crystal; space group; functional; result
Co2Cu2In2BiSb; Pm; r2SCAN+rVV10; "volume of the unit cell 135.4 Å³; number of formula units Z 1"
TaNbMoP₃; P3m1, trigonal; PET-OMat-S (machine-learned potential); unit-cell volume (Z = 1) 93.09 Å³
CuBi₃O₆; P2/m, monoclinic; PBEsol; unit-cell volume (Z = 1) 143.5 Å³
Pd₆Se; R3̄m, rhombohedral; PBEsol; "cell volume V (hexagonal axes) 314.0 Å³; number of formula units Z 3"
La₂CuRuO₆; P1̄, triclinic; r²SCAN; unit cell volume (20 atoms) 249.8 Å³
InGe₃O₃N₃; P3̄1m, trigonal; HSE06; unit-cell volume (Z = 2) 253.4 Å³
U₃ZrN₄Te₂; P4/mmm, tetragonal; r²SCAN; "cell volume V (Z = 2) 384.2 Å³; volume per atom 19.21 Å³"
La₂W₃O₁₂; C2/c, monoclinic; HSE06; "cell volume V 1043 Å³; number of formula units Z 4"